DFT results

According to HSE06 hybrid DFT, cesium palladium iodide (Cs2PdI4) (P4/mmm, No. 123) has a calculated least direct gap of 2.27 eV.

According to r2SCAN+U, Mn2(BF4)F3 (C2, No. 5) has a calculated least direct gap of 4.55 eV.

According to HSE06 hybrid DFT, Tl3MoO4(HSeO3)·2H2O (P1, No. 1) has a calculated least direct gap of 4.46 eV and a calculated band gap with spin-orbit coupling of 4.10 eV.

At the HSE06 hybrid DFT level, Be2HBO3F2 (P2, No. 3) shows a calculated least direct gap of 8.09 eV and a density of 2.03 g/cm³.